First-principles data

r²SCAN run on Zn₂Ag₉Sr (#141) finished: interband contribution to ε2 at 0.5 eV = 195, interband contribution to ε2 at 0.75 eV = 80, interband contribution to ε2 at 1 eV = 37, interband contribution to ε2 at 1.25 eV = 20, interband contribution to ε2 at 1.5 eV = 12, interband contribution to ε2 at 2 eV = 4.8
r²SCAN run on Pt₂RuSc₃ (#123) finished: interband contribution to ε2 at 0.5 eV = 57, interband contribution to ε2 at 0.75 eV = 50, interband contribution to ε2 at 1 eV = 40, interband contribution to ε2 at 1.25 eV = 31, interband contribution to ε2 at 1.5 eV = 20, interband contribution to ε2 at 2 eV = 11
r²SCAN run on InZn₄Au₃Sr₂ (#115) finished: interband contribution to ε2 at 0.5 eV = 63, interband contribution to ε2 at 0.75 eV = 39, interband contribution to ε2 at 1 eV = 37, interband contribution to ε2 at 1.25 eV = 30, interband contribution to ε2 at 1.5 eV = 25, interband contribution to ε2 at 2 eV = 14
r²SCAN run on Zn₂Cu₃La (#191) finished: interband contribution to ε2 at 3 eV = 12, interband contribution to ε2 at 5 eV = 7.8
r²SCAN run on PdIn3 (Pnma) finished: interband contribution to ε2 at 3 eV = 9.4, interband contribution to ε2 at 5 eV = 5.3
r²SCAN run on Au₂Pt₇Ba₃ (#166) finished: interband contribution to ε2 at 0.5 eV = 34, interband contribution to ε2 at 0.75 eV = 19, interband contribution to ε2 at 1 eV = 22, interband contribution to ε2 at 1.25 eV = 23, interband contribution to ε2 at 1.5 eV = 31, interband contribution to ε2 at 2 eV = 24
r²SCAN run on KBaPb4 (F-43m) finished: interband contribution to ε2 at 3 eV = 4.8, interband contribution to ε2 at 5 eV = 5.1
r²SCAN run on Cu₃RhLa₂ (#25) finished: interband contribution to ε2 at 3 eV = 12, interband contribution to ε2 at 5 eV = 5.1
r²SCAN+rVV10 run on InLa₂Te (#47) finished: interband contribution to ε2 at 3 eV = 6.3, interband contribution to ε2 at 5 eV = 6.5
r²SCAN run on Er5Au2Sb (I4/mcm) finished: interband contribution to ε2 at 3 eV = 7.5, interband contribution to ε2 at 5 eV = 7.5
r²SCAN run on Ir₄RhY₂Ge₃ (#115) finished: interband contribution to ε2 at 3 eV = 12, interband contribution to ε2 at 5 eV = 9.1
r²SCAN run on Sn₂Ni₃Mg₂ (#160) finished: interband contribution to ε2 at 0.5 eV = 66, interband contribution to ε2 at 0.75 eV = 29, interband contribution to ε2 at 1 eV = 24, interband contribution to ε2 at 1.25 eV = 18, interband contribution to ε2 at 1.5 eV = 10, interband contribution to ε2 at 2 eV = 8.8
r²SCAN run on PtRhSr₂Ba₆ (#225) finished: interband contribution to ε2 at 3 eV = 5.7, interband contribution to ε2 at 5 eV = 1.9
r²SCAN run on Y₆PSe₃S₂ (#12) finished: interband contribution to ε2 at 0.5 eV = 56, interband contribution to ε2 at 0.75 eV = 18, interband contribution to ε2 at 1 eV = 8.0, interband contribution to ε2 at 1.25 eV = 20, interband contribution to ε2 at 1.5 eV = 11, interband contribution to ε2 at 2 eV = 3.8
r²SCAN+U run on FeCa₂O₄ (#139) finished: interband contribution to ε2 at 3 eV = 6.3, interband contribution to ε2 at 5 eV = 1.2
r²SCAN run on BiAgPt₄ (#216) finished: interband contribution to ε2 at 0.5 eV = 72, interband contribution to ε2 at 0.75 eV = 39, interband contribution to ε2 at 1 eV = 40, interband contribution to ε2 at 1.25 eV = 47, interband contribution to ε2 at 1.5 eV = 31, interband contribution to ε2 at 2 eV = 26
r²SCAN run on Sn₂PtPd₃La₂ (#156) finished: interband contribution to ε2 at 0.5 eV = 50, interband contribution to ε2 at 0.75 eV = 23, interband contribution to ε2 at 1 eV = 15, interband contribution to ε2 at 1.25 eV = 9.7, interband contribution to ε2 at 1.5 eV = 7.7, interband contribution to ε2 at 2 eV = 7.6
r²SCAN run on Sc2ZrNi3Al3 (Amm2) finished: interband contribution to ε2 at 3 eV = 14, interband contribution to ε2 at 5 eV = 7.6
r²SCAN run on Zn₄Au₂La₃ (#12) finished: interband contribution to ε2 at 0.5 eV = 76, interband contribution to ε2 at 0.75 eV = 55, interband contribution to ε2 at 1 eV = 40, interband contribution to ε2 at 1.25 eV = 30, interband contribution to ε2 at 1.5 eV = 25, interband contribution to ε2 at 2 eV = 13
r²SCAN run on Ga₂YCa (#123) finished: interband contribution to ε2 at 3 eV = 10, interband contribution to ε2 at 5 eV = 4.0
r²SCAN run on SnAgZr₂ (#123) finished: interband contribution to ε2 at 3 eV = 12, interband contribution to ε2 at 5 eV = 12
r²SCAN run on Ga₃AgCu₄Ca₂ (#115) finished: interband contribution to ε2 at 0.5 eV = 96, interband contribution to ε2 at 0.75 eV = 47, interband contribution to ε2 at 1 eV = 30, interband contribution to ε2 at 1.25 eV = 29, interband contribution to ε2 at 1.5 eV = 18, interband contribution to ε2 at 2 eV = 8.4
r²SCAN run on CuPt-type AgPt finished: interband contribution to ε2 at 0.5 eV = 28, interband contribution to ε2 at 0.75 eV = 23, interband contribution to ε2 at 1 eV = 29, interband contribution to ε2 at 1.25 eV = 23, interband contribution to ε2 at 1.5 eV = 18, interband contribution to ε2 at 2 eV = 14
r²SCAN run on Ga₃Zn₅La₂ (#72) finished: interband contribution to ε2 at 0.5 eV = 53, interband contribution to ε2 at 0.75 eV = 28, interband contribution to ε2 at 1 eV = 22, interband contribution to ε2 at 1.25 eV = 25, interband contribution to ε2 at 1.5 eV = 21, interband contribution to ε2 at 2 eV = 23
r²SCAN run on Rh3Ir7 (C2/m) finished: interband contribution to ε2 at 3 eV = 17, interband contribution to ε2 at 5 eV = 4.5
r²SCAN run on Ti4WGa3 (I4/mmm) finished: interband contribution to ε2 at 0.5 eV = 27, interband contribution to ε2 at 0.75 eV = 37, interband contribution to ε2 at 1 eV = 25, interband contribution to ε2 at 1.25 eV = 23, interband contribution to ε2 at 1.5 eV = 27, interband contribution to ε2 at 2 eV = 28
r²SCAN run on Y2Ru2B2C (C2/m) finished: interband contribution to ε2 at 3 eV = 13, interband contribution to ε2 at 5 eV = 8.2
r²SCAN run on AuRhNiTi (#47) finished: interband contribution to ε2 at 3 eV = 25, interband contribution to ε2 at 5 eV = 6.1
r²SCAN run on In₃CuCa₂ (#25) finished: interband contribution to ε2 at 3 eV = 10, interband contribution to ε2 at 5 eV = 4.9
r²SCAN run on Pt₄PdW (#47) finished: interband contribution to ε2 at 0.5 eV = 98, interband contribution to ε2 at 0.75 eV = 70, interband contribution to ε2 at 1 eV = 64, interband contribution to ε2 at 1.25 eV = 51, interband contribution to ε2 at 1.5 eV = 47, interband contribution to ε2 at 2 eV = 37
r²SCAN run on Bi2ScO6 (P321) finished: interband contribution to ε2 at 0.5 eV = 6.7, interband contribution to ε2 at 0.75 eV = 0.68, interband contribution to ε2 at 1 eV = 0.16, interband contribution to ε2 at 1.25 eV = 0.48, interband contribution to ε2 at 1.5 eV = 1.1, interband contribution to ε2 at 2 eV = 3.1
r²SCAN run on RuY₃B₇ (#63) finished: interband contribution to ε2 at 0.5 eV = 13, interband contribution to ε2 at 0.75 eV = 24, interband contribution to ε2 at 1 eV = 22, interband contribution to ε2 at 1.25 eV = 13, interband contribution to ε2 at 1.5 eV = 17, interband contribution to ε2 at 2 eV = 12